Simulation summary

Q: What does PBEsol give for trigonal SrLa₂ [P3̄m1, #164]?
A: The unit cell volume (Z = 1) is 117.7 Å³.

Task: estimate the PBE result for cubic Au₂Zn [Fd3̄m, #227].
Answer: cell volume V (24 atoms) 465.5 Å³

Q: What does PBEsol give for monoclinic CsRbIn₂I₆ [Cm, #8]?
A: The conventional cell volume is 1031 Å³, the number of formula units Z is 2 and the volume per atom is 51.54 Å³.

Task: estimate the PBE result for orthorhombic HoNi₂Zn [Pnma, #62].
Answer: unit cell volume (16 atoms) 254.7 Å³ and volume per atom 15.92 Å³

Q: What does r2SCAN give for orthorhombic CrSnF₇ [C222₁, #20]?
A: The conventional cell volume is 442.1 Å³ and the number of atoms in the cell is 36.

Q: What does HSE06 give for CsCN [Pmmn]?
A: The cell volume (Z = 2) is 191.6 Å³ and the volume per atom is 31.94 Å³.

Q: What does rev-vdW-DF2 give for HfZrI4Cl2 [C2]?
A: The cell volume (16 atoms) is 551.4 Å³.

Task: estimate the r2SCAN result for rhombohedral Nd₂Ru₃Pd [R3̄m, #166].
Answer: conventional cell volume (hexagonal axes) 336.8 Å³, number of atoms in the cell 18 and volume per atom 18.71 Å³